Computed values

Q: What does r²SCAN+rVV10 and r²SCAN give for In2AsP (space group P-4m2, No. 115)?
A: The electron Fröhlich coupling constant is 0.076, the binding energy of the electron polaron is 2.7 meV, the electron-polaron mass m_pol is 0.043 m_0, the hole Fröhlich parameter α_h is 0.241, the hole polaron binding energy is 8.6 meV and the averaged LO-phonon energy E_LO is 36 meV.

Task: estimate the r²SCAN result for Cu4HfSe4 (space group I-42m, No. 121).
Answer: electron Fröhlich coupling constant 0.187, binding energy of the electron polaron 4.5 meV, electron-polaron mass m_pol 0.31 m_0, hole Fröhlich parameter α_h 0.352, hole polaron binding energy 8.4 meV and m_pol (holes) 1.1 m_0

Q: What does r²SCAN give for LaRhTeO6 (space group P-31c)?
A: The electron Fröhlich coupling constant is 4.78, the binding energy of the electron polaron is 248 meV and the averaged LO-phonon energy E_LO is 48 meV.

Q: What does r²SCAN give for GaAl7N8 (space group Cm, No. 8)?
A: The electron Fröhlich coupling constant is 0.685, the binding energy of the electron polaron is 76 meV, the electron-polaron mass m_pol is 0.35 m_0, the hole Fröhlich parameter α_h is 1.48, the hole polaron binding energy is 166 meV and the m_pol (holes) is 1.8 m_0.

Q: What does r²SCAN give for Ca2Al2SiO7 (space group P21, No. 4)?
A: The electron Fröhlich coupling constant is 2.65, the binding energy of the electron polaron is 167 meV, the electron-polaron mass m_pol is 0.81 m_0, the hole Fröhlich parameter α_h is 8.16 and the averaged LO-phonon energy E_LO is 61 meV.

Q: What does r²SCAN give for Ca3Ta2O8 (space group Cmce)?
A: The electron Fröhlich coupling constant is 2.01, the binding energy of the electron polaron is 135 meV, the electron-polaron mass m_pol is 0.78 m_0, the hole Fröhlich parameter α_h is 5.84 and the averaged LO-phonon energy E_LO is 65 meV.

Q: What does r²SCAN+rVV10 and r²SCAN give for Ba2SmInSe5 (space group Cmc21, No. 36)?
A: The electron Fröhlich coupling constant is 1.12, the binding energy of the electron polaron is 24 meV, the electron-polaron mass m_pol is 0.30 m_0, the hole Fröhlich parameter α_h is 2.02, the hole polaron binding energy is 44 meV and the m_pol (holes) is 1.2 m_0.

Task: estimate the r²SCAN+rVV10 and r²SCAN result for C4H4Li2O6 (space group Cc).
Answer: electron Fröhlich coupling constant 5.37, binding energy of the electron polaron 433 meV and averaged LO-phonon energy E_LO 74 meV

Q: What does r²SCAN+rVV10 and r²SCAN give for ZnSeO3·H2O (space group P21/c, No. 14)?
A: The electron Fröhlich coupling constant is 4.97, the binding energy of the electron polaron is 317 meV, the electron-polaron mass m_pol is 13 m_0 and the averaged LO-phonon energy E_LO is 60 meV.

Task: estimate the r²SCAN+rVV10 and r²SCAN result for InGaTeSe (space group P3m1, No. 156).
Answer: electron Fröhlich coupling constant 0.249, binding energy of the electron polaron 6.0 meV, electron-polaron mass m_pol 0.16 m_0, hole Fröhlich parameter α_h 0.391, hole polaron binding energy 9.5 meV and m_pol (holes) 0.29 m_0

Task: estimate the r²SCAN result for Sr2C3 (space group Fdd2).
Answer: electron Fröhlich coupling constant 1.84, binding energy of the electron polaron 92 meV, electron-polaron mass m_pol 2.2 m_0, hole Fröhlich parameter α_h 1.66, hole polaron binding energy 83 meV and m_pol (holes) 1.7 m_0

Q: What does r²SCAN give for Ba3Mo2O9 (space group R-3c, No. 167)?
A: The electron Fröhlich coupling constant is 7.32, the hole Fröhlich parameter α_h is 8.22 and the averaged LO-phonon energy E_LO is 46 meV.

Q: What does r²SCAN give for Na3WO4Cl (space group P4/nmm)?
A: The electron Fröhlich coupling constant is 3.46, the binding energy of the electron polaron is 149 meV, the electron-polaron mass m_pol is 1.5 m_0 and the averaged LO-phonon energy E_LO is 41 meV.

Task: estimate the r²SCAN+rVV10 and r²SCAN result for Sr2CdAs2 (space group Cmc21, No. 36).
Answer: electron Fröhlich coupling constant 0.428, binding energy of the electron polaron 10 meV, electron-polaron mass m_pol 0.14 m_0, hole Fröhlich parameter α_h 0.779, hole polaron binding energy 18 meV and m_pol (holes) 0.39 m_0

Q: What does r²SCAN give for 2H-AgGaO2 (space group P63/mmc, No. 194)?
A: The electron Fröhlich coupling constant is 0.766, the binding energy of the electron polaron is 49 meV, the electron-polaron mass m_pol is 0.41 m_0 and the averaged LO-phonon energy E_LO is 64 meV.

Task: estimate the r²SCAN result for LiInW2O8 (space group C2/c).
Answer: electron Fröhlich coupling constant 3.97, binding energy of the electron polaron 304 meV, hole Fröhlich parameter α_h 3.85, hole polaron binding energy 288 meV and averaged LO-phonon energy E_LO 71 meV